DFT results

Compound, Symmetry, Functional, Result
hexagonal Sc7Si3, P63mc, r2SCAN, unit-cell volume 423.8 Å³; number of atoms in the cell 20
orthorhombic ZnSbI, Cmcm, HSE06+D3(BJ), unit cell volume (Z = 4) 389.2 Å³
tetragonal Hf2TiC3, I4/mmm, r2SCAN+SOC, conventional cell volume (12 atoms) 141.1 Å³
K3BiSe4, Cmmm, r2SCAN, conventional cell volume 510.4 Å³; number of formula units Z 2; volume per atom 31.90 Å³
trigonal ZnHgSTe, P3m1, PET-MAD-S 1.6 (machine-learned potential), unit cell volume 108.9 Å³; number of formula units Z 1; volume per atom 27.23 Å³
cubic perovskite cesium cadmium tribromide, -, PET-OMat-S (machine-learned potential), conventional cell volume (Z = 1) 177.6 Å³
Sn5S2Te3, Cm, PET-OMat-S (machine-learned potential), volume of the conventional unit cell (20 atoms) 598.1 Å³
Al5BN6, P-62m, r2SCAN+rVV10, cell volume (12 atoms) 140.9 Å³
orthorhombic LaInN2, Pmc21, HSE06, unit cell volume 147.0 Å³; number of atoms in the cell 8
hexagonal Nb3GeO6, P6322, MACE-MPA-0 (machine-learned potential), unit cell volume 277.5 Å³; number of formula units Z 2; volume per atom 13.88 Å³
hexagonal RbBeSb, P63/mmc, r2SCAN, cell volume 179.0 Å³; number of atoms in the cell 6
cubic LiNbIrAl, F-43m, MACE-MPA-0+D3(BJ) (machine-learned potential), cell volume (Z = 4) 226.6 Å³
trigonal NiTeSe, P3m1, PBEsol, unit cell volume 58.06 Å³; number of atoms in the cell 3
triclinic CdSbS3, P-1, r2SCAN+rVV10, cell volume 235.2 Å³; number of atoms in the cell 10
cubic Rh (elemental rhodium), Fm-3m, PBEsol, unit cell volume (4 atoms) 53.99 Å³
FeB, Cmcm, PBEsol, cell volume V (Z = 4) 61.79 Å³; volume per atom 7.724 Å³
tetragonal Ga2AlSb3, I-4m2, PBEsol, cell volume 345.9 Å³; number of formula units Z 2
monoclinic Sc6As3Sb2Bi, C2/m, PBEsol, cell volume V (24 atoms) 535.9 Å³
tetragonal Sr2GeSiN4, I-4, PET-OMAD-S+D3(BJ) (machine-learned potential), unit cell volume (16 atoms) 211.4 Å³; volume per atom 13.22 Å³
W2CuAl5, P4/mmm, LDA, volume of the unit cell (8 atoms) 112.7 Å³
BrI, Cmcm, vdW-DF, unit cell volume 345.3 Å³; number of formula units Z 4
rhombohedral Ta2VFe3, R-3m, PET-OMat-S (machine-learned potential), "volume of the conventional unit cell (hexagonal axes, 18 atoms) 240.1 Å³; volume per atom 13.34 Å³"
cubic Au (gold), Im-3m, optB88-vdW, volume of the conventional unit cell (2 atoms) 36.16 Å³
La4TeSe3At4, Cm, PET-MAD-S 1.6+D3(BJ) (machine-learned potential), unit-cell volume 950.6 Å³; number of formula units Z 2